{"compound": "orthorhombic PtTi2N", "space_group": "Cmcm", "system": "isolated Si solute atom", "method": "DFT (r2SCAN)", "heat of solution of Si on N's site [eV]": 2.51, "heat of solution of Si on N's site at saturation [eV]": 3.71, "change of volume by one atom of Si on N's site [Å³]": 14.2}